DFT results

compound  space group  system  functional  index of refraction at λ = 589 nm (if hν is below the direct bandgap)  birefringence at 589 nm (if below the direct band gap)
KSbO2  C2/c  gap: HSE06, wavelength: 589, thickness: 500  r2SCAN with independent particles and HSE06's gap, at 589 nm  2.02  0.219
Na4ZnPCl3  P63/mmc  gap: HSE06, wavelength: 589, thickness: 500  r2SCAN with independent particles and HSE06's gap, at 589 nm  2.12  0.429
Ca(N3)2  Ccce  gap: own, wavelength: 589, thickness: 500  r2SCAN with independent particles and r2SCAN's gap, at 589 nm  2.07  1.145
LuCuS2  Pnma  gap: HSE06, wavelength: 589, thickness: 500  r2SCAN+rVV10 with independent particles and HSE06's gap, at 589 nm  2.81  0.169